First-principles data

Q: What does DFT (r2SCAN) give for LiYb(CN₂)₂ in Pbcn?
A: The unit-cell volume is 403.2 Å³, the number of formula units Z is 4 and the volume per atom is 12.60 Å³.

Q: What does MACE-MPA-0 (machine-learned potential) give for Mg₄Au₄GaSn₃ in P4̄3m?
A: The unit-cell volume is 269.4 Å³ and the number of formula units Z is 1.

Q: What does AM05 give for SnMgO2 in P4/nmm?
A: The unit-cell volume (8 atoms) is 111.7 Å³.

Task: estimate the optB86b-vdW result for Ge₂Te₃ in P3̄1m.
Answer: unit-cell volume 293.6 Å³, number of atoms in the cell 10 and volume per atom 29.36 Å³

Task: estimate the BEEF-vdW result for scheelite-type YVO₄.
Answer: unit-cell volume 293.4 Å³ and number of atoms in the cell 24

Q: What does DFT (PBEsol) give for PtCuInSn in P3m1?
A: The unit-cell volume (4 atoms) is 76.76 Å³ and the volume per atom is 19.19 Å³.

Q: What does DFT (r2SCAN) give for TiPd₂Bi in P4/mmm?
A: The unit-cell volume is 73.40 Å³ and the number of atoms in the cell is 4.

Q: What does DFT (r2SCAN) give for zinc-blende ZnS in F4̄3m?
A: The unit-cell volume is 156.4 Å³, the number of atoms in the cell is 8 and the volume per atom is 19.55 Å³.

Task: estimate the DFT (PBEsol) result for LiAgHgSnS₃Te in Cm.
Answer: unit-cell volume 808.2 Å³ and number of formula units Z 4

Q: What does DFT (PBEsol) give for SnC in P4₂/mnm?
A: The unit-cell volume is 134.5 Å³ and the number of formula units Z is 4.

Q: What does EAM (force field) give for MoCoNi₂ in I4/mmm?
A: The unit-cell volume (8 atoms) is 96.08 Å³ and the volume per atom is 12.01 Å³.

Q: What does r²SCAN+rVV10 give for CsCuTiSeS₂ in P2₁?
A: The unit-cell volume is 320.2 Å³ and the number of formula units Z is 2.

Q: What does DFT (PBEsol) give for LiAlSi₂O₆ in C222?
A: The unit-cell volume (20 atoms) is 263.5 Å³.

Q: What does rev-vdW-DF2 give for Hg₃AsF₆ in Immm?
A: The unit-cell volume (Z = 2) is 501.4 Å³ and the volume per atom is 25.07 Å³.

Task: estimate the r²SCAN+rVV10 result for BaAuGa₃ in I4mm.
Answer: unit-cell volume 222.3 Å³ and number of formula units Z 2

Task: estimate the DFT (r2SCAN) result for Ho₂CuB₈O₁₆ in Pbam.
Answer: unit-cell volume (54 atoms) 525.4 Å³ and volume per atom 9.730 Å³

Task: estimate the DFT (r2SCAN) result for K₃InP₂ in Ibam.
Answer: unit-cell volume 757.7 Å³ and number of atoms in the cell 24

Task: estimate the optB86b-vdW result for SrMg₂Se₃ in Immm.
Answer: unit-cell volume 287.5 Å³ and number of formula units Z 2

Task: estimate the DFT (r2SCAN) result for NbRu₃Ge₂ in P4/mmm.
Answer: unit-cell volume (6 atoms) 85.74 Å³ and volume per atom 14.29 Å³

Q: What does r²SCAN+rVV10 give for Ba2Ag5Zn5 in Amm2?
A: The unit-cell volume is 504.7 Å³ and the number of formula units Z is 2.

Q: What does DFT (r2SCAN) give for MgAg₄Ga₂ in Fddd?
A: The unit-cell volume (56 atoms) is 1005 Å³.

Task: estimate the DFT (r2SCAN) result for NiAl₂ZrN₄ in Pmn2₁.
Answer: unit-cell volume 186.6 Å³ and number of formula units Z 2

Q: What does DFT (r2SCAN) give for ordered Ga₀.₆Al₀.₄P₀.₈As₀.₂ in R3m?
A: The unit-cell volume (hexagonal axes, 30 atoms) is 625.1 Å³.

Q: What does rev-vdW-DF2 give for WHfS₃Se in P3m1?
A: The unit-cell volume (Z = 1) is 123.9 Å³.